Calculated properties

r2SCAN run on IrPd7 (No. 225) finished: compression modulus = 209 GPa
r2SCAN run on Ca2PuO6 (No. 58) finished: hull distance = 145 meV per atom, cohesive energy of the solid = 5.33 eV/atom, calculated density = 4.78 g cm⁻³, DFT+SOC formation energy = -2.702 eV/atom
r2SCAN run on Au2GaBi (No. 12) finished: imaginary part of the dielectric constant due to interband transitions at 0.5 eV = 64, imaginary part of the dielectric constant due to interband transitions at 0.75 eV = 63, imaginary part of the dielectric constant due to interband transitions at 1 eV = 55, imaginary part of the dielectric constant due to interband transitions at 1.25 eV = 42, imaginary part of the dielectric constant due to interband transitions at 1.5 eV = 29, imaginary part of the dielectric constant due to interband transitions at 2 eV = 19
r²SCAN+rVV10 run on CsPa2Cl8 (No. 2) finished: electron effective mass m_e* at 4° from a = 4.7 m₀, m_e* at 14° from b = 37 m₀
HSE06 run on MgTl2SiTe3Se (No. 8) finished: calculated band gap = 1.20 eV
HSE06 run on ekanite (Ca2ThSi8O20), Th-on-Ca antisite defect (remark: further charges may be stable) finished: (2+/1+) double donor level above the valence band = 5.52 eV, (2+/1+) double donor level below the conduction band = 1.27 eV, (1+/0) donor level above the valence band = 6.73 eV, (1+/0) donor level below the conduction band = 0.06 eV
HSE06 with spin–orbit coupling run on SnF3 (Fm-3m), electrons finished: thermoelectric power (TEP) at 300 K with doping of 1e+18 per cubic centimetre = -525 μV K⁻¹, thermoelectric power (TEP) at 300 K with doping of 1e+19 per cubic centimetre = -328 μV K⁻¹, thermoelectric power (TEP) at 300 K with doping of 1e+20 per cubic centimetre = -147 μV K⁻¹, thermoelectric power (TEP) at 300 K with doping of 1e+21 per cubic centimetre = -39 μV K⁻¹
r²SCAN with HSE06 band edges run on 4H-ZnS (P63mc), Fe on Zn's site, site 2a at 0 0 0 finished: (1+/0) donor level above the valence band = 1.09 eV, (1+/0) donor level below the conduction band = 2.31 eV, (0/1−) acceptor level above the valence band = 2.88 eV, (0/1−) acceptor level below the conduction band = 0.52 eV; vs observed: ZnS (phase not stated): defect level above the valence band = 2.01 eV (for Fe, donor (0/+), substitutional on cation site), defect level above the valence band = 1.75 eV (for Fe, single donor (0/+))
r²SCAN+rVV10 with HSE06 band edges run on TeSe5 (C2), Sb on Se's site, site 2b at 0 0.95 0.5 finished: (0/1−) acceptor level above the valence band = 0.02 eV, (0/1−) acceptor level below the conduction band = 1.36 eV
r²SCAN+rVV10 run on P21/c NdS2(100) on Pnma Sb2Se3(100) finished: ideal work of separation = 0.375 J/m2, shortest nearest-neighbour distance across the interface = 3.11 Å, interface dipole = 0.312 eV
r2SCAN run on InGa2N3 (No. 36) finished: Frohlich constant for electrons = 0.351, E_b (electron polaron) = 29 meV, electron-polaron mass m_pol = 0.15 m₀, α_h = 1.07, hole polaron stabilization energy = 89 meV, effective mass of the hole polaron = 1.8 m₀
r²SCAN+rVV10 run on Ca2RhIn (No. 8) finished: single-crystal elastic constant C11 = 81.8 GPa, single-crystal elastic constant C12 = 67.5 GPa, single-crystal elastic constant C13 = 26.5 GPa, single-crystal elastic constant C22 = 75.7 GPa, single-crystal elastic constant C23 = 24.4 GPa, single-crystal elastic constant C33 = 13.7 GPa
r2SCAN run on MoAg40Au15 (No. 1) finished: compression modulus = 114 GPa
HSE06+D3 run on PbZnSeTe (No. 156), nanosheet, 2L finished: cleaving energy = 0.18 J/m2
HSE06 run on TaRu2Cu (No. 119), in the TaRu2Pt lattice finished: calculated band gap = 0.00 eV
r²SCAN+SOC run on Nb4ZnSi (P4/mcc), (101) surface, 3.9 Å film (remark: doubtful: it includes the strain energy of another functional's geometry) finished: surface formation energy = 2.24 J/m2
PBEsol run on Sc8RuCu2 (No. 12), (110) face, 8.9 Å thin film finished: surface formation energy = 1.57 J/m2
r²SCAN+rVV10 run on TlUSeS2 (No. 59) finished: U magnetic moment = 1.27 μ_B, Se magnetic moment = -0.11 μ_B, S magnetic moment = -0.10 μ_B
HISS run on Co5Pt3Pd2 (P4/mmm), Fe substituting for Co (next to 4 Co and 8 Pt), 20% Fe finished: electronic density of states near the Fermi level (within about 0.4 eV) = 0.359 states/eV per atom, spin polarization around the Fermi energy = -45.44 %, total spin moment per cell = 13.85 μ_B, maximum atom-resolved spin moment = 3.447 μ_B
mBJ run on C2Cl4N3P (No. 63), (001) plane strained biaxially by +1% finished: calculated band gap = 4.68 eV
r2SCAN run on Rh6In2N (Fm-3m) finished: E_f = -0.22 eV/atom
HSE06 run on Ti2NbBi (No. 123) finished: lowest zone-centre optic mode frequency (negative when imaginary) = 119.2 cm^-1
r2SCAN run on Sc5InN4 (No. 166) finished: modulus of rigidity = 111 GPa, Young's modulus (Y) = 269 GPa
r²SCAN+U run on CoMnV4O12 (No. 1) finished: ω_max = 1012 cm^-1, highest LO phonon frequency at Γ = 1011 cm^-1, first moment of the normalized phonon density of states = 393 cm^-1, Debye temperature Θ_D based on the mean phonon frequency ⟨ω⟩ = 755 K, largest gap in the phonon spectrum = 81 cm^-1, zero-point energy correction = 73.2 meV per atom
HSEsol run on CuAl2-type Zr2Ni finished: lattice parameter a = 6.372 Å, c = 5.247 Å; vs observed: a = 6.483, c = 5.267 Å (CuAl2 (C16) type, 298 K)
r²SCAN+rVV10 and r²SCAN run on C2H6N4O4PRb (Fdd2) (remark: signs depend on the cell's orientation) finished: piezoelectric strain constant d15 = -6.0 pC/N, piezoelectric strain constant d24 = -5.2 pC/N, piezoelectric strain constant d31 = 2.0 pC/N, piezoelectric strain constant d32 = -0.9 pC/N, piezoelectric strain constant d33 = -3.6 pC/N
r2SCAN run on Mg2Ir5InB2 (No. 127) finished: average Bader volume of Mg = 5.3 Å^3, average Bader volume of Ir = 20.1 Å^3, average Bader volume of In = 13.5 Å^3, average Bader volume of B = 6.3 Å^3
r²SCAN+rVV10 and r²SCAN run on PdBr2 (No. 15) finished: Frohlich constant for electrons = 0.170, E_b (electron polaron) = 4.1 meV, electron-polaron mass m_pol = 0.63 m₀, α_h = 0.269, hole polaron stabilization energy = 6.7 meV, effective mass of the hole polaron = 1.7 m₀
r²SCAN+rVV10 run on RhF3 (01-12) [R-3c]/Al2O3 (01-12) [R-3c] junction finished: ideal work of separation = 1.77 J/m2, shortest nearest-neighbour distance across the interface = 1.72 Å, interface dipole = 2.19 eV
PBEsol run on HfZrIr6B (No. 216), biaxially strained by +3% in the (001) plane, cell otherwise fixed finished: calculated band gap = 0.00 eV
r²SCAN with spin–orbit coupling run on LuAl(BO3)2 (No. 148) finished: energy separation of the spin-split valence bands = 0.00 meV, spin-splitting parameter α of the valence band = 0.00 eV Å, spin-orbit-induced spin splitting in the conduction band = 0.00 meV, spin-splitting coefficient α_CB = 0.00 eV Å
r²SCAN+U run on RhVO4 (No. 78) finished: ε(0) = 29.7